DFT results

Q: What does r2SCAN give for Ag3La2PdSn4 in P-4m2?
A: The Fermi-level density of states g(EF) in the presence of SOC is 0.43 per eV per atom.

Task: estimate the r2SCAN result for Ag3Au4Ga4 in P-1.
Answer: Fermi-level density of states g(EF) in the presence of SOC 0.29 per eV per atom

Task: estimate the r2SCAN result for Al3Ca3Pt in C2/m.
Answer: Fermi-level density of states g(EF) in the presence of SOC 0.56 per eV per atom and SOC-corrected cohesive energy 3.74 eV per atom

Q: What does r2SCAN give for AgNi12Sb3 in P4/mmm?
A: The Fermi-level density of states g(EF) in the presence of SOC is 0.50 per eV per atom.

Q: What does r2SCAN give for Ag2Au8Cu in C2/m?
A: The Fermi-level density of states g(EF) in the presence of SOC is 0.28 per eV per atom.

Task: estimate the r2SCAN result for NiPd14Te in Amm2.
Answer: Fermi-level density of states g(EF) in the presence of SOC 1.23 per eV per atom

Q: What does r2SCAN give for Ru4TaTi3 in I4/mmm?
A: The Fermi-level density of states g(EF) in the presence of SOC is 0.30 per eV per atom and the SOC-corrected cohesive energy is 6.48 eV per atom.

Task: estimate the r2SCAN result for AuBaMg3 in P2_1/m.
Answer: Fermi-level density of states g(EF) in the presence of SOC 0.47 per eV per atom

Q: What does r2SCAN give for HgIn3Ir in Pm-3m?
A: The Fermi-level density of states g(EF) in the presence of SOC is 0.23 per eV per atom.

Q: What does r2SCAN+rVV10 give for YBi4S7 in Cm?
A: The Fermi-level density of states g(EF) in the presence of SOC is 0.26 per eV per atom.

Task: estimate the r2SCAN result for Au2FeLa6 in P2_1/c.
Answer: Fermi-level density of states g(EF) in the presence of SOC 1.02 per eV per atom

Q: What does r2SCAN give for Ti3Pt4Al in Pmma?
A: The Fermi-level density of states g(EF) in the presence of SOC is 0.66 per eV per atom and the SOC-corrected cohesive energy is 5.74 eV per atom.

Q: What does r2SCAN give for Ir3Ni3Ta2 in Pmmm?
A: The Fermi-level density of states g(EF) in the presence of SOC is 0.41 per eV per atom and the SOC-corrected cohesive energy is 6.52 eV per atom.

Task: estimate the r2SCAN result for AgAu2Sr2 in Immm.
Answer: Fermi-level density of states g(EF) in the presence of SOC 0.48 per eV per atom

Q: What does r2SCAN give for C2Hf4Ni in Cmcm?
A: The Fermi-level density of states g(EF) in the presence of SOC is 0.40 per eV per atom and the SOC-corrected cohesive energy is 7.05 eV per atom.

Q: What does r2SCAN give for C2IrTi4 in Cmcm?
A: The Fermi-level density of states g(EF) in the presence of SOC is 0.37 per eV per atom and the SOC-corrected cohesive energy is 6.60 eV per atom.